compound  space group  system  method  remark  result
disilver chromate (Ag2CrO4)  Fd-3m  -  r2SCAN  -  density of states effective mass for electrons 5.1 m₀; effective density of states in the conduction band at room temperature 2.9e+20 cm^-3; energy separation between the two lowest conduction bands 0.00 eV; effective mass of holes 1.8 m₀; mh* (DOS) 3.9 m₀; VB effective density of states at room temperature 1.9e+20 cm^-3
gallium orthotantalate (GaTaO4)  Cmmm  holes  HSE06 + SOC  -  Seebeck coefficient at 900 K and a carrier concentration of 1e+18 cm⁻³ 724 μV/K; Seebeck coefficient at 900 K and a carrier concentration of 1e+19 cm⁻³ 526 μV/K; Seebeck coefficient at 900 K and a carrier concentration of 1e+20 cm⁻³ 332 μV/K; Seebeck coefficient at 900 K and a carrier concentration of 1e+21 cm⁻³ 165 μV/K
Be2 K2 Na4 O5  P42/mnm  N substitutional on O (NO), site 8j at 0.23 0.23 0.36, in the growth that favours it most  r²SCAN with HSE06 band edges  -  energy of defect formation with the Fermi level at the gap centre 1.77 eV
Al1 Sb2 Zr1  Amm2  121Sb Mössbauer parameters  r2SCAN  -  average Mössbauer isomer shift (IS) referenced to InSb 0.29 mm/s
Ca1 Ga2 P2  P63/mmc  Ge substitutional on P (GeP)  HSE06  -  (0/−1) thermodynamic transition level above the valence band edge 0.01 eV; (0/−1) thermodynamic transition level below the conduction band edge 0.75 eV
Au1 O2 Y1  P63/mmc  -  r2SCAN  -  average volume per atom 16.5 Å3/atom
FePO4  P-1  -  r²SCAN+U  -  density of states effective mass for electrons 18 m₀; effective density of states in the conduction band at room temperature 1.9e+21 cm^-3; gap to the next-higher conduction band in the same spin channel 0.00 eV; effective mass of holes 6.0 m₀; mh* (DOS) 9.3 m₀; VB effective density of states at room temperature 7.1e+20 cm^-3
Co4 Ga1 Y4  C2/m  -  r2SCAN  -  modulus of rigidity 28 GPa; Young's modulus E 76 GPa
Cu1 Ge1 Sc1  P-62m  -  r2SCAN  -  rms vibrational amplitude of scandium along a single axis at T = 0 K 0.044 Å; rms vibrational amplitude of copper along a single axis at T = 0 K 0.045 Å; rms vibrational amplitude of germanium along a single axis at T = 0 K 0.039 Å
As1 Cu1 Ga2 S2  I-4m2  -  HSE06 + SOC  -  intrinsic a-axis conductivity normalised by the relaxation time τ at 600 K 6.2e-05 ×10¹⁸ per Ω m s; intrinsic a-axis conductivity normalised by the relaxation time τ at 900 K 0.0051 ×10¹⁸ per Ω m s; c-axis electrical conductivity per relaxation time σ/τ of the undoped material at 600 K 5.1e-05 ×10¹⁸ per Ω m s; c-axis electrical conductivity per relaxation time σ/τ of the undoped material at 900 K 0.0041 ×10¹⁸ per Ω m s
C12H12AuClF6N3P  P-1  -  r²SCAN+rVV10  -  average Bader volume of F 14.8 Å3
La5 O12 Rh2  C2/m  -  r2SCAN  -  average volume per atom 15.3 Å3/atom
Se4 Ti3  C2/m  +2.4% shear strain between [010] and [001]  PBEsol  doubtful  highest spin moment of any atom 0.126 Bohr magnetons
Br2 Cs2 Np1 Se2  I4/mmm  -  r²SCAN+rVV10 shifted to the HSE06 gap  -  calculated onset energy in excess of the band gap Eg 0.02 eV; energy at which direct absorption first reaches 10 per micrometre 2.85 eV; direct optical absorption coefficient α at λ = 589 nm 2.8 per μm; ideal solar cell efficiency for a 0.5 μm thick absorber with direct absorption only 31.3 %
Ag2AmBr8  C2/m  -  r²SCAN+rVV10  -  energy above the ground-state hull 93 meV atom⁻¹; atomisation energy per atom 2.64 eV per atom; ρ_calc 5.02 g cm⁻³; formation energy with SOC -0.767 eV per atom
Ba2 Ir3 O9  I23  neutral O vacancy (VO), site 12d at 0.36 0 0, O-rich  r2SCAN  -  E_f 2.95 eV